Li₂NbO₂ (#164) by SevenNet-0 (machine-learned potential) => unit-cell volume 46.41 Å³, number of atoms in the cell 5
Si₃C (#166) by PET-OMat-S (machine-learned potential) => cell volume V (hexagonal axes, 24 atoms) 357.7 Å³
Pu2SOH2 (P-4m2) by DFT-HSE06 => volume of the unit cell 100.6 Å³, number of formula units Z 1
Zr4Cu2N (Fd-3m) by DFT-r2SCAN => volume of the unit cell (112 atoms) 1856 Å³
CaMg₂Bi₂ (#164) by r2SCAN+rVV10 => cell volume V 148.2 Å³, number of atoms in the cell 5, volume per atom 29.63 Å³
Sr₃Mg₂Zn₇ (#12) by PET-OMAD-S (machine-learned potential) => unit-cell volume (Z = 2) 506.6 Å³
Fe₂NbSn (#225) by DFT-PBEsol => unit cell volume (16 atoms) 226.1 Å³
GeSb₂SeTe₃ (#160) by rev-vdW-DF2 => unit cell volume (hexagonal axes, Z = 3) 625.0 Å³, volume per atom 29.76 Å³
Y₂ScInN₄ (#8) by DFT-PBE => volume of the conventional unit cell 217.1 Å³, number of atoms in the cell 16
Rb₂SF₆ (#12) by DFT-r2SCAN => unit-cell volume (36 atoms) 682.9 Å³, volume per atom 18.97 Å³
ThCr2Si2-type BaRu₂As₂ by PET-OMAD-S (machine-learned potential) => volume of the conventional unit cell (10 atoms) 208.1 Å³
Co4GeSi3 (R3) by GFN1-xTB (tight binding) => conventional cell volume (hexagonal axes) 278.5 Å³, number of formula units Z 3
AuS (#12) by rev-vdW-DF2 => unit-cell volume 173.5 Å³, number of formula units Z 4
ZrNiSi (Pnma) by DFT-r2SCAN => unit cell volume (12 atoms) 178.2 Å³
BaCaTi₂O₆ (#121) by DFT-PBEsol => volume of the conventional unit cell 237.2 Å³, number of formula units Z 2
Sr11Ru10O33 (P-1) by DFT-r2SCAN => cell volume V 671.2 Å³, number of atoms in the cell 54